Calculated properties

We ran r2SCAN on Ca<sub>2</sub>Zn<sub>4</sub>In<sub>3</sub>Al [P-4m2, #115] and found that its resistivity–mean free path product along the worst axis is 15.6 ×10⁻¹⁶ Ω m².

When S on Se's site in Mo2Se3S [P3m1] (site 1a at 0 0 0.62, in the growth that favours it most) is calculated with r2SCAN+rVV10 with HSE06 band edges, the E<sub>form</sub> at the VBM (q = 0) is -0.03 eV.

When amorphous Si64N36 at 2.577 g/cm³ is calculated with r2SCAN+rVV10 (remark: a learned potential made the glass), the E-modulus is 165 GPa, the average atomic coordination is 3.59, the average bond length is 1.999 Å, the energy of formation from the elements is -0.526 eV atom⁻¹ and the P is -1.9 GPa.

When MnCr<sub>2</sub>S<sub>4</sub> (manganese thiochromite) [C2/m, #12] (at a temperature of 600 K) is calculated with r2SCAN, the a-axis lattice thermal conductivity of a single 100 nm grain is 1.5 W/m·K, the lattice thermal conductivity along the b axis within a single 100 nm grain is 3.5 W/m·K and the intragrain lattice thermal conductivity along c for a grain size of 100 nm is 2.1 W/m·K.

We ran r2SCAN on Cu4AgBi [F-43m] and found that its density of states at the Fermi energy including spin-orbit interaction is 0.16 per eV per atom.

When FeSn<sub>2</sub>F<sub>11</sub> [Ibam, #72] is calculated with r2SCAN+U (remark: has imaginary modes), the frequency of the most unstable phonon mode is -127 cm⁻¹, the ω<sub>max</sub> is 698 cm⁻¹ and the highest long-wavelength LO phonon frequency ω<sub>LO</sub> is 698 cm⁻¹.

We ran r2SCAN on Mg<sub>9</sub>Si<sub>5</sub> [P6<sub>3</sub>/m, #176] and found that its 3p-projected electron count per Si site in the occupied bands is 4.3 and its occupied Si 3p band centre relative to the VBM is -2.72 eV.

When Mg<sub>2</sub>Zn [P-62m, #189] is calculated with r2SCAN, the plasma energy ħω_p is 5.72 eV, the rms band velocity at the Fermi level is 9.31 ×10⁵ m/s, the ρλ is 15.0 ×10⁻¹⁶ Ω m², the lowest Drude plasma frequency is 5.49 eV, the Drude plasma energy (maximum over directions) is 6.14 eV and the ρλ along the most favorable axis is 13.7 ×10⁻¹⁶ Ω m².